La3Pt2Cu2Ge4 (Immm) by r2SCAN meta-GGA → unscreened free-carrier plasma energy ħω_p 3.17 eV, smallest principal Drude plasma energy ħω_p 2.80 eV, lowest plasmon energy ħω_pl 14.02 eV, solar absorptance at zero transmittance 49 %, luminous transmittance T_lum for a 10 nm thin film 35 %, width of the energy range where the principal components of Re ε differ in sign 0.00 eV
Ru2Rh4Pt3 (C2/m) by r2SCAN meta-GGA → avg. Im ε_inter for λ from 800 to 2500 nm 116
Ca2NiWO6 (P21/c) by r²SCAN+U → per-atom electron population of the occupied Ni(3d) states 8.2, band center ε_3d − E_VBM of occupied Ni states -2.40 eV, per-atom electron population of the occupied W(5d) states 3.0, band center ε_5d − E_VBM of occupied W states -4.44 eV, per-atom electron population of the occupied O(2p) states 5.1, band center ε_2p − E_VBM of occupied O states -2.46 eV
CBr3F3Ge (C2/m), at 3 GPa by ωB97X → calculated band gap Eg 9.6 eV
LiW2O4IBr4 (P-1) by r²SCAN+rVV10 → atomic volume 23 Å³/atom
Pd2AuGa (P4/mmm) by r2SCAN meta-GGA → mean Bader effective charge QB of Pd -0.18 e, mean Bader effective charge QB of Au -0.36 e, mean Bader effective charge QB of Ga 0.73 e
NdZn(100) (Pm-3m) on a GaP(100) (F-43m) substrate by r²SCAN+rVV10 (remark: this method failed a lab check: work of separation) → interfacial work of separation 2.80 J/m2
Pd7Se2 (P21/c), dilute Cu solute by r2SCAN meta-GGA (remark: it replaces Pd; with a chemical potential of -0.02 eV for the replaced atom) → impurity solution energy relative to its pure element 0.21 eV
Sr3VO6 (Cmc2_1) by r2SCAN meta-GGA → bulk modulus K 63 GPa
SrAg7Al5 (Imm2) by r2SCAN meta-GGA → absorption cross section per unit volume of a small sphere in water from 400 to 700 nm 15 μm²/μm³, absorption cross section per unit volume of a small sphere in water from 700 to 1350 nm 3.7 μm²/μm³
CaMgTl2BrCl5 (P1) by GW (G₀W₀@PBEsol) (remark: doubtful: the cells may differ in a second way, such as a distortion that only some of them made, so their differences needn't come from the stated change) → calculated band gap Eg 5.4 eV
Fe2Co2Al (R-3m), j: 0.4, double counting: fixed, bands: pbesol, kelvin: 600 by PBEsol+DMFT at 600 K with J = 0.4 eV and a fixed double counting → relative DMFT spectral weight of the magnetic ions at the poorer gap edge (taken as 0 for no gap or a gap set by a wide band) 0.00 %
Y3Fe5O12 garnet by r²SCAN+rVV10 → bulk modulus K 170 GPa [experiment: bulk modulus 161.5 GPa (garnet, single crystal, 296 K, from single-crystal stiffnesses)]
CaYIn2 (Fm-3m) by r2SCAN meta-GGA → Ca 3d partial density of states at the Fermi level per eV per Ca atom 0.34, Y 4d partial density of states at the Fermi level per eV per Y atom 0.68, In 5s partial density of states at the Fermi level per eV per In atom 0.064, In 5p partial density of states at the Fermi level per eV per In atom 0.35
ordered GeTe0.5S0.5 (P2_1/m), temperature: 300 K by r2SCAN meta-GGA → cubic anharmonicity of the forces at classical thermal amplitudes as a percentage of the harmonic term 22, percentage contribution of four-phonon processes to the scattering of heat-carrying phonons 17, tunnelling contribution as a percentage of thermal conductivity 17
Ca4Ga6O12(O2) (R3m), (10-10) surface by r2SCAN meta-GGA → surface energy 1.2 J/m2
CdSe (cadmium(II) selenide) (Fm-3m), +1.2% (110) biaxial strain by PET-MAD-S 1.6 (machine-learned potential) → lowest optical phonon frequency at Γ (imaginary shown as negative) 78.50 cm-1
Y6Sb2PTe3 (C2/m) by r²SCAN+rVV10 → formation energy -1.6 eV/atom
AgCuGa (Cc) by r2SCAN meta-GGA → atomic volume 15 Å³/atom
BaZnO2 (barium zinc oxide) (P3_121) by r2SCAN meta-GGA → density 5.80 g/cm³, formation energy ΔEcp relative to the most competing phases -11 meV per atom, atomisation energy per atom 4.56 eV/atom
Zr4Au2B (Fd-3m), (110)-oriented surface by DFT (PBEsol) → surface energy 2.0 J/m2
La3PtIn (C2/m) by r2SCAN meta-GGA (remark: metallic, and in good metals electrons carry most of the heat) → Pugh's ratio B/G 2.83, vl 2.72 km/s, shear-wave speed cs 1.33 km/s, average sound velocity 1.50 km/s, Debye temp. 140 K, κph,min 0.29 W/m·K
Sc2Te5O13 (P-1), (001)-oriented surface, Te (out of TeO) termination above O (out of TeO) and O, from the bulk band edges by HSE06 hybrid DFT → surface IP 5.9 eV
Ag3Sb3O6(PO4)2 (P2_1/c) by r2SCAN meta-GGA → nearest-neighbour P–O distance 1.50 Å, nearest-neighbour Sb–O distance 1.94 Å, nearest-neighbour Ag–O distance 2.35 Å
Ba2Mn2OSe2F2 (I4/mmm), (103)-oriented surface, MnO termination above Se and, on the other side, Se termination above F by r2SCAN meta-GGA → γ_avg 0.58 J/m2, average isotropic surface stress (positive = tensile) 1.1 N/m
CdScAlSe3Te (P1) by r2SCAN meta-GGA → atomic volume 30 Å³/atom
NbPd6Au2 (P42/mnm) by r2SCAN meta-GGA → unscreened free-carrier plasma energy ħω_p 4.09 eV, Q_LSP (−ε′/ε″) at 633 nm 0.02, solar absorptance at zero transmittance 36 %, luminous transmittance T_lum for a 10 nm thin film 13 %, width of the energy range where the principal components of Re ε differ in sign 0.00 eV, avg. Im ε_inter for λ from 800 to 2500 nm 41
YCo9Si2 (I41/amd), (110) surface by r2SCAN meta-GGA → surface energy 2.2 J/m2
CuMnSbS4 (Imma) by r2SCAN meta-GGA → fractional change in magnetic moment per fractional change in volume 0.54, hydrostatic bulk modulus 76.1 GPa
Y2TiAl3 (R-3m) by r2SCAN meta-GGA → ρλ figure of merit along the worst transport axis 65.2 ×10⁻¹⁶ Ω m²
YMgScSe4 (Imma) by r²SCAN+rVV10 and r²SCAN → Froehlich coupling parameter of the electron polaron 1.24, conduction-band polaron binding energy 42 meV, m*_pol (electron) 0.59 m_0, Fröhlich polaron coupling constant for holes 1.58, binding energy of the hole polaron 54 meV
Pd7Sn (Fm-3m) by PBEsol+DMFT → largest long-lived d-shell local moment in the paramagnetic state 0.076 Bohr magnetons, largest instantaneous d-shell magnetic moment 0.712 Bohr magnetons, quasiparticle mass enhancement 1.136